hexagonal Ti4SiN3 [P63/mmc, #194] by r²SCAN => conventional cell volume 174.2 Å³, number of formula units Z 2
orthorhombic HgCdSSe [Pmn21, #31] by r²SCAN => cell volume V 219.3 Å³, number of formula units Z 2